Simulation summary

tetragonal AgBa₂NaO₄ (P4/mmm), for T = 600 K | r2SCAN | size of cubic forces relative to harmonic forces in per cent for classical thermal motion 25 | percentage of the inverse lifetime of heat-carrying phonons due to four-phonon collisions 15 | percentage contribution of tunneling to thermal conductivity 13
trigonal WAgSbO₆ (P3̄1c), for T = 300 K | r2SCAN | size of cubic forces relative to harmonic forces in per cent for classical thermal motion 15 | percentage of the inverse lifetime of heat-carrying phonons due to four-phonon collisions 16 | percentage contribution of tunneling to thermal conductivity 12
BiSc3S6 (P21/m), at 600 K | r2SCAN | size of cubic forces relative to harmonic forces in per cent for classical thermal motion 24 | percentage of the inverse lifetime of heat-carrying phonons due to four-phonon collisions 18 | percentage contribution of tunneling to thermal conductivity 47
InSbS4 (P2/m), at 300 K | r2SCAN+rVV10 | size of cubic forces relative to harmonic forces in per cent for classical thermal motion 16 | percentage of the inverse lifetime of heat-carrying phonons due to four-phonon collisions 5 | percentage contribution of tunneling to thermal conductivity 2
monoclinic Ti₂CrS₆ (C2/m), for T = 300 K | r2SCAN+rVV10 | size of cubic forces relative to harmonic forces in per cent for classical thermal motion 18 | percentage of the inverse lifetime of heat-carrying phonons due to four-phonon collisions 5 | percentage contribution of tunneling to thermal conductivity 2
RuTeSe (P213), at 600 K | r2SCAN | size of cubic forces relative to harmonic forces in per cent for classical thermal motion 16 | percentage of the inverse lifetime of heat-carrying phonons due to four-phonon collisions 7 | percentage contribution of tunneling to thermal conductivity 3
rhombohedral PtMgBa₃O₆ (R3̄c), for T = 600 K | r2SCAN | size of cubic forces relative to harmonic forces in per cent for classical thermal motion 22 | percentage of the inverse lifetime of heat-carrying phonons due to four-phonon collisions 9 | percentage contribution of tunneling to thermal conductivity 17
orthorhombic Pd₃Cs₂S₄ (Fmmm), for T = 600 K | r2SCAN+rVV10 | size of cubic forces relative to harmonic forces in per cent for classical thermal motion 28 | percentage of the inverse lifetime of heat-carrying phonons due to four-phonon collisions 21 | percentage contribution of tunneling to thermal conductivity 7
monoclinic RbAuI₄O₁₂ (C2), for T = 600 K | r2SCAN | size of cubic forces relative to harmonic forces in per cent for classical thermal motion 23 | percentage of the inverse lifetime of heat-carrying phonons due to four-phonon collisions 22 | percentage contribution of tunneling to thermal conductivity 52
trigonal Pt₂TlS₃ (P3̄m1), for T = 300 K | r2SCAN | size of cubic forces relative to harmonic forces in per cent for classical thermal motion 16 | percentage of the inverse lifetime of heat-carrying phonons due to four-phonon collisions 11 | percentage contribution of tunneling to thermal conductivity 7
orthorhombic InSiP₃ (Pnma), for T = 600 K | r2SCAN | size of cubic forces relative to harmonic forces in per cent for classical thermal motion 22 | percentage of the inverse lifetime of heat-carrying phonons due to four-phonon collisions 19 | percentage contribution of tunneling to thermal conductivity 10
tetragonal AlInMnS₄ (I4̄), for T = 300 K | r2SCAN | size of cubic forces relative to harmonic forces in per cent for classical thermal motion 18 | percentage of the inverse lifetime of heat-carrying phonons due to four-phonon collisions 9 | percentage contribution of tunneling to thermal conductivity 1
tetragonal AlGaZnTe₄ (I4̄), for T = 300 K | r2SCAN+rVV10 | size of cubic forces relative to harmonic forces in per cent for classical thermal motion 18 | percentage of the inverse lifetime of heat-carrying phonons due to four-phonon collisions 8 | percentage contribution of tunneling to thermal conductivity 1
trigonal Ba₃Si₆O₉N₄ (P3), for T = 300 K | r2SCAN | size of cubic forces relative to harmonic forces in per cent for classical thermal motion 13 | percentage of the inverse lifetime of heat-carrying phonons due to four-phonon collisions 6 | percentage contribution of tunneling to thermal conductivity 9
Ba2SrO3 (P-3m1), at 300 K | r2SCAN | size of cubic forces relative to harmonic forces in per cent for classical thermal motion 17 | percentage of the inverse lifetime of heat-carrying phonons due to four-phonon collisions 12 | percentage contribution of tunneling to thermal conductivity 10
PrTbYb2S6 (P21/m), at 300 K | r2SCAN+rVV10 | size of cubic forces relative to harmonic forces in per cent for classical thermal motion 19 | percentage of the inverse lifetime of heat-carrying phonons due to four-phonon collisions 5 | percentage contribution of tunneling to thermal conductivity 3